Crystal, Space group, System, Functional, Remark, Electron effective mass [mₑ]
SrPdPuO6, P-31c, -, DFT-r2SCAN, -, 32.00
CdI2-type HfSe2, -, -1.5% [0001] uniaxial strain, r2SCAN+D3(BJ), -, 0.49
Rb4Np3PuS8, R-3m, -, r2SCAN+rVV10, -, 8.90
Au3VTe4, P-43m, -, DFT-PBEsol, doubtful, 1.34
AgZn2AlS3O, Cm, -, DFT-r2SCAN, -, 0.23
AgHgPO4, Pc, -, DFT-PBEsol, -, 0.52
CsAgNiCl6, P312, -, r2SCAN+U+rVV10, -, 13.00
ZnInAlTe4, I-4, -, SCAN, doubtful, 0.16
KFeF3, Cmmm, -, r2SCAN+U, -, 1.70
Cs3Na3PbBr8, R-3m, -, r2SCAN+rVV10, -, 0.79
UHTe2, R3m, -, r2SCAN+rVV10, -, 3.30
K2CdCl2Br2, I4/mmm, -, WC, -, 0.46
Hg2C2S3I4, P21/c, -, r2SCAN+rVV10, -, 2.20
Li3NiCoMnO6, C2, -, r2SCAN+U, -, 5.30
CsFePdF6, P312, -, r2SCAN+U, -, 22.00
SO3, P-421c, under 1 GPa pressure, r2SCAN+rVV10, -, 0.74
Mg2CdZnTe4, Pmm2, -, WC, -, 0.13
TlSr2Nb3O10, P4/mmm, -, DFT-r2SCAN, -, 0.45
SiICl2, C2/m, -, r2SCAN+rVV10, -, 2.40
FeHfF6, P-1, -, r2SCAN+U, -, 24.00
LaPtSb, F-43m, -, DFT (LDA), -, 0.03
LaPuCd2As2O2, P4mm, -, DFT-r2SCAN, -, 35.00
B2NP, Pmn21, -, DFT-HSE06, doubtful, 0.65
LiZrRuSb, F-43m, -, DFT-r2SCAN, -, 0.57
ZnThN2, Pmmn, -, revTPSS, -, 0.23
La3Ga5O12, Ia-3d, -, DFT-r2SCAN, -, 0.36
As3Se2SCl3, R3, -, rVV10, -, 0.36
ordered InP0.875As0.125, F-43m, -, AM05, -, 0.04
Ba3Te2O9, P63/mmc, -, DFT-r2SCAN, -, 0.50
CsLaSeTe, R3m, -, r2SCAN+D3(BJ)-ATM+SOC, -, 0.56
ordered Cd0.8Mg0.2Te, Imm2, -, DFT-PBEsol, -, 0.08
Li2Ba2PuO6, R-3m, -, DFT-r2SCAN, -, 40.00